Calculated properties

| Compound | Symmetry | System | Theory | Result |
|---|---|---|---|---|
| Ge2Ta | P6_222 | +2.25% biaxial strain parallel to (0001), zero out-of-plane strain | GGA-PBEsol | mean distance to the closest neighbouring atom 2.673 angstrom; shortest Ge–neighbor distance in the first coordination shell 2.668 angstrom; maximum first-shell bond length around germanium 2.937 angstrom |
| AgGaSeTe | Cc | (001) in-plane biaxial strain of +1.2% | GGA-PBEsol | E(ε) − E(0) 1.186 meV/atom; average of the two in-plane principal stresses (tension taken as positive) 0.608 GPa |